formula	symmetry	method	spontaneous polarisation [μC/cm²]
gallium oxyhydroxide (GaO(OH))	R3m	r²SCAN+rVV10, at 0 K, by one route	39.1